{"compound": "LaB2C4", "space_group": "Cmmm", "method": "PBEsol, quasi-harmonic to first order, at constant pressure", "molar heat capacity C_p at 300 K using the PBEsol functional [J/(mol K)]": 88.9}
{"compound": "SnIn₃Cu₂", "space_group": "Fmm2", "method": "PET-OMAD, quasi-harmonic to first order, at constant pressure, on a structure that the potential relaxed and DFT didn't", "heat capacity at constant pressure at 300 K by a learned potential [J/(mol K)]": 155.4}